Calculated properties

Within r2SCAN+U, Bi2NiO6Tc (P2_1/c, No. 14) is found to have a number of electrons in occupied 6s states per Bi atom of 1.8, a DOS-weighted average of E − E_VBM over occupied Bi 6s states of -9.35 eV, a number of electrons in occupied 6p states per Bi atom of 1.3, a DOS-weighted average of E − E_VBM over occupied Bi 6p states of -5.12 eV, a number of electrons in occupied 3d states per Ni atom of 8.2 and a DOS-weighted average of E − E_VBM over occupied Ni 3d states of -3.98 eV.

BiSb2Sn (P4/mmm, No. 123) was studied in r2SCAN+rVV10, where its number of electrons in occupied 5s states per Sn atom equals 1.6, its occupied Sn 5s band centre relative to E_F equals -6.90 eV, its number of electrons in occupied 5p states per Sn atom equals 2.3, its occupied Sn 5p band centre relative to E_F equals -3.34 eV, its number of electrons in occupied 6s states per Bi atom equals 1.9 and its occupied Bi 6s band centre relative to E_F equals -11.06 eV.

Al8Au5Si2Y2 (Cmmm, No. 65) was studied in DFT-r2SCAN, where its number of electrons in occupied 4d states per Y atom equals 2.1, its occupied Y 4d band centre relative to E_F equals -2.46 eV, its number of electrons in occupied 5d states per Au atom equals 9.5, its occupied Au 5d band centre relative to E_F equals -6.19 eV, its number of electrons in occupied 3p states per Al atom equals 2.3 and its occupied Al 3p band centre relative to E_F equals -3.80 eV.

Ir2O7Pb2 (Fd-3m, No. 227) was studied in DFT-r2SCAN, where its number of electrons in occupied 2p states per O atom equals 4.8 and its DOS-weighted average of E − E_VBM over occupied O 2p states equals -4.62 eV.

BiLuO4 (P2/c, No. 13) was studied in DFT-r2SCAN, where its number of electrons in occupied 6p states per Bi atom equals 1.1, its DOS-weighted average of E − E_VBM over occupied Bi 6p states equals -3.91 eV, its number of electrons in occupied 2p states per O atom equals 4.9 and its DOS-weighted average of E − E_VBM over occupied O 2p states equals -2.06 eV.

AuBe (P2_13, No. 198) was studied in DFT-r2SCAN, where its number of electrons in occupied 5d states per Au atom equals 9.5 and its occupied Au 5d band centre relative to E_F equals -5.55 eV.

Within r2SCAN+rVV10, C2H8NCl (P2_1/m, No. 11) is found to have a number of electrons in occupied 3p states per Cl atom of 5.7 and a DOS-weighted average of E − E_VBM over occupied Cl 3p states of -0.41 eV.

Within DFT-r2SCAN, Y4ZnAl (P4/mmm) is found to have a number of electrons in occupied 4d states per Y atom of 2.2, an occupied Y 4d band centre relative to E_F of -1.33 eV, a number of electrons in occupied 3d states per Zn atom of 9.9, an occupied Zn 3d band centre relative to E_F of -7.19 eV, a number of electrons in occupied 3p states per Al atom of 2.3 and an occupied Al 3p band centre relative to E_F of -1.88 eV.